Rb2PbSe2O8 (R-3m, rhombohedral), p-type carriers by r2SCAN + spin-orbit coupling => peak relaxation-time-normalized power factor at 300 K 16 ×10¹⁰ W/(m K² s), peak relaxation-time-normalized power factor at 600 K 23 ×10¹⁰ W/(m K² s), peak relaxation-time-normalized power factor at 900 K 25 ×10¹⁰ W/(m K² s)
CdZn3O4 (Pmn21), holes by HSE06 + spin-orbit coupling => peak relaxation-time-normalized power factor at 300 K 12 ×10¹⁰ W/(m K² s), peak relaxation-time-normalized power factor at 600 K 37 ×10¹⁰ W/(m K² s), peak relaxation-time-normalized power factor at 900 K 57 ×10¹⁰ W/(m K² s)
Zn2SnTe4 (P-42m), electrons by HSE06 + spin-orbit coupling => peak relaxation-time-normalized power factor at 300 K 2.7 ×10¹⁰ W/(m K² s), peak relaxation-time-normalized power factor at 600 K 8.3 ×10¹⁰ W/(m K² s), peak relaxation-time-normalized power factor at 900 K 16 ×10¹⁰ W/(m K² s)
Bi2Sr2O5 (P21/m, monoclinic), p-type carriers by HSE06 + spin-orbit coupling => peak relaxation-time-normalized power factor at 300 K 12 ×10¹⁰ W/(m K² s), peak relaxation-time-normalized power factor at 600 K 31 ×10¹⁰ W/(m K² s), peak relaxation-time-normalized power factor at 900 K 46 ×10¹⁰ W/(m K² s)
ZnMgTeSe (R3m, rhombohedral), mobile electrons by HSE06 + spin-orbit coupling => peak relaxation-time-normalized power factor at 300 K 3.9 ×10¹⁰ W/(m K² s), peak relaxation-time-normalized power factor at 600 K 14 ×10¹⁰ W/(m K² s), peak relaxation-time-normalized power factor at 900 K 32 ×10¹⁰ W/(m K² s)
CdZn3Se4 (P-4m2), electrons by r2SCAN + spin-orbit coupling => peak relaxation-time-normalized power factor at 300 K 1.4 ×10¹⁰ W/(m K² s), peak relaxation-time-normalized power factor at 600 K 3.8 ×10¹⁰ W/(m K² s), peak relaxation-time-normalized power factor at 900 K 6.7 ×10¹⁰ W/(m K² s)
Al2CuAgO4 (P-6m2, hexagonal), p-type carriers by HSE06 + spin-orbit coupling => peak relaxation-time-normalized power factor at 300 K 28 ×10¹⁰ W/(m K² s), peak relaxation-time-normalized power factor at 600 K 54 ×10¹⁰ W/(m K² s), peak relaxation-time-normalized power factor at 900 K 68 ×10¹⁰ W/(m K² s)
SbOF3 (P-1, triclinic), p-type carriers by r2SCAN + spin-orbit coupling (remark: The holes are so heavy that they may hop rather than move in bands, which the calculation assumes) => peak relaxation-time-normalized power factor at 300 K 5.1 ×10¹⁰ W/(m K² s), peak relaxation-time-normalized power factor at 600 K 5.5 ×10¹⁰ W/(m K² s), peak relaxation-time-normalized power factor at 900 K 5.1 ×10¹⁰ W/(m K² s)
NH4Be2(BO3)F2 (ABBF) (R3, rhombohedral), mobile electrons by r2SCAN + spin-orbit coupling => peak relaxation-time-normalized power factor at 300 K 3.2 ×10¹⁰ W/(m K² s), peak relaxation-time-normalized power factor at 600 K 8.9 ×10¹⁰ W/(m K² s), peak relaxation-time-normalized power factor at 900 K 16 ×10¹⁰ W/(m K² s)
GaCdSbTe (R3m, rhombohedral), mobile electrons by r2SCAN + spin-orbit coupling (remark: The undoped crystal's own electrons and holes change the coefficient by 10 μV/K or more up to 10¹⁸ per cm³ at 600 K and up to 10¹⁸ at 900 K, and the second set's often at heavier doping and lower temperature too. Those values hang on the gap, and on giving electrons and holes the same relaxation time. r2SCAN usually makes a gap too narrow. HSE06 gives these bands a gap of 0.41 eV) => peak relaxation-time-normalized power factor at 300 K 2.0 ×10¹⁰ W/(m K² s), peak relaxation-time-normalized power factor at 600 K 6.7 ×10¹⁰ W/(m K² s), peak relaxation-time-normalized power factor at 900 K 14 ×10¹⁰ W/(m K² s)
Mo2V2O11 (R-3m, rhombohedral), p-type carriers by HSE06 + spin-orbit coupling => peak relaxation-time-normalized power factor at 300 K 22 ×10¹⁰ W/(m K² s), peak relaxation-time-normalized power factor at 600 K 33 ×10¹⁰ W/(m K² s), peak relaxation-time-normalized power factor at 900 K 36 ×10¹⁰ W/(m K² s)
C18H6Mg3O12 (R-3, rhombohedral), mobile electrons by r2SCAN + spin-orbit coupling => peak relaxation-time-normalized power factor at 300 K 12 ×10¹⁰ W/(m K² s), peak relaxation-time-normalized power factor at 600 K 14 ×10¹⁰ W/(m K² s), peak relaxation-time-normalized power factor at 900 K 14 ×10¹⁰ W/(m K² s)